Computed values

When the Ru-Rh-Ga compound Ru4RhGa5 (P4/mmm) is calculated with r²SCAN, the real part of the dielectric constant at a wavelength of 633 nm is 1.6 and the optical dielectric constant (imaginary part, 633 nm) is 7.0.
We ran r²SCAN on NiAs-type CrSb (P6_3/mmc) and found that its real part of the dielectric constant at a wavelength of 633 nm is 9.9 and its optical dielectric constant (imaginary part, 633 nm) is 19.
We ran r²SCAN on the Ca-Cu-In compound CaCu2In3 (P6/mmm) and found that its real part of the dielectric constant at a wavelength of 633 nm is -7.9 and its optical dielectric constant (imaginary part, 633 nm) is 18.
We ran r²SCAN on Y4As2PSe (P2/m) and found that its real part of the dielectric constant at a wavelength of 633 nm is 8.0 and its optical dielectric constant (imaginary part, 633 nm) is 5.0.
We ran r²SCAN on HfGaAl (Imma) and found that its real part of the dielectric constant at a wavelength of 633 nm is 7.3 and its optical dielectric constant (imaginary part, 633 nm) is 33.
We ran r²SCAN on GaTi4N3 (P63/mmc) and found that its real part of the dielectric constant at a wavelength of 633 nm is -11 and its optical dielectric constant (imaginary part, 633 nm) is 30.
We ran r2SCAN+rVV10 on W2TeSe3 (Pm) and found that its real part of the dielectric constant at a wavelength of 633 nm is 8.3 and its optical dielectric constant (imaginary part, 633 nm) is 6.9.
We ran r²SCAN on Ti3NiIr2In2Al (Amm2) and found that its real part of the dielectric constant at a wavelength of 633 nm is 3.3 and its optical dielectric constant (imaginary part, 633 nm) is 28.
When the Ba-Ag-Au-Ga compound Ba2Ag4AuGa3 (P-4m2) is calculated with r²SCAN, the real part of the dielectric constant at a wavelength of 633 nm is -9.8 and the optical dielectric constant (imaginary part, 633 nm) is 15.
When the Ti-Ni-Rh-Ga compound Ti3Ni2RhGa3 (P-62m) is calculated with r²SCAN, the real part of the dielectric constant at a wavelength of 633 nm is 11 and the optical dielectric constant (imaginary part, 633 nm) is 31.
We ran r²SCAN on the lanthanum ruthenium silver carbide La2RuAgC (P4/mmm) and found that its real part of the dielectric constant at a wavelength of 633 nm is -5.8 and its optical dielectric constant (imaginary part, 633 nm) is 20.
We ran r2SCAN+rVV10 on SrAgTe2 (I4/mmm) and found that its real part of the dielectric constant at a wavelength of 633 nm is 4.2 and its optical dielectric constant (imaginary part, 633 nm) is 1.6.